Computed values

## ScHfS3 (P-6c2)
r2SCAN meta-GGA results
energy above hull: 75 meV/atom
cohesive energy: 5.77 eV/atom
states at Fermi level: 0.21 per eV per atom
unenhanced Sommerfeld coefficient: 2.50 mJ/(mol K²)
density: 4.95 g/cm³
formation energy with spin-orbit coupling: -1.915 eV/atom